PET-OMAD-S (machine-learned potential) predicts that MoPt3 (P4/mmm, no. 123) has a lowest Γ-point phonon frequency excluding acoustic modes (imaginary reported as negative) of 79.17 cm-1, a linear CTE α_avg (300 K) of 9.869 10⁻⁶/K, a mean Gruneisen parameter ⟨γ⟩ (300 K) of 3.003, a heat capacity at constant pressure (300 K) of 98.52 J/(mol K) and a S at 298.15 K of 149.92 J/(mol K).